At the r2SCAN level, the Zr2Al3 (010) surface (No. 43) (terminated by a half layer of Al over Zr) shows a surface energy of 2.1 J/m². According to r2SCAN, the (101) surface of Na2MgMn2P2F2 (I4/mmm) (remark: may be polar) has a surface energy of 1.1 J/m². At the r2SCAN level, the RbY(SeO3)2 (101) surface (No. 62) shows a surface energy of 0.3 J/m². At the PBEsol level, the TaNb11Si11B (231) surface (No. 38) shows a surface energy of 1.7 J/m². According to r2SCAN, the TaW3 (110) surface (No. 71) has a surface energy of 3.8 J/m². At the PBEsol level, the ZnAl3 (110) surface (No. 123) (6.0 Å thick film) shows a surface energy of 1.1 J/m². At the r2SCAN level, the Nb5Mo4Al (101) surface (No. 123) (9.5 Å thick film) shows a surface energy of 3.0 J/m². At the r2SCAN+rVV10 level, the BI3 (30-34) surface (No. 176) shows a surface energy of 0.1 J/m².